Calculated properties

At the r2SCAN+D4, averaged at 300 K level, BiCl3 (Immm) shows a mean hole effective mass m_h* of 0.56 m₀.
At the a calculation of effective masses (r2SCAN on HSE06's structure, without spin-orbit coupling) level, Li2SiO3 (Cmc21) shows a mean hole effective mass m_h* of 2.78 m₀, a m*_DOS,e of 0.56 m₀, a m*_e along the lightest axis of 0.52 m₀, a heaviest principal electron mass of 0.63 m₀, an energy of the next band above the CBM at the same k-point, relative to the CBM of 3.53 eV and a valence-band DOS effective mass of 4.90 m₀.
According to r2SCAN, averaged at 300 K, Hg2GeO4 (Fddd) has a mean hole effective mass m_h* of 3.34 m₀.
At the r2SCAN+rVV10, averaged at 300 K level, Cs2ZrO3 (Cmcm) shows a mean hole effective mass m_h* of 3.74 m₀.
According to r2SCAN+D4, averaged at 300 K, 2H-WTe2 (P63/mmc) has a mean hole effective mass m_h* of 0.66 m₀.
According to r2SCAN, averaged at 300 K, Ga3AsS2 (P3m1) has a mean hole effective mass m_h* of 0.54 m₀.
At the r2SCAN+D4, averaged at 300 K level, MoAs2Te2 (P3m1) shows a mean hole effective mass m_h* of 1.87 m₀.
According to r2SCAN, averaged at 300 K, MgIn2GeO6 (R3) has a mean hole effective mass m_h* of 3.98 m₀.
According to r2SCAN+rVV10, averaged at 300 K, SrHBr (P4/nmm) has a mean hole effective mass m_h* of 0.92 m₀.
At the r2SCAN, averaged at 300 K level, TlSeH (I4/m) shows a mean hole effective mass m_h* of 0.35 m₀.
According to r2SCAN+D4, averaged at 300 K, ordered WSe1.5S0.5 (P-6m2) has a mean hole effective mass m_h* of 0.74 m₀.
According to a calculation of effective masses (r2SCAN on HSE06+D3's structure, without spin-orbit coupling), AlGeSe (P-3m1) has a mean hole effective mass m_h* of 0.39 m₀, a m*_DOS,e of 1.43 m₀, a m*_e along the lightest axis of 0.32 m₀, a heaviest principal electron mass of 0.51 m₀, an energy of the next band above the CBM at the same k-point, relative to the CBM of 0.44 eV and a valence-band DOS effective mass of 1.55 m₀.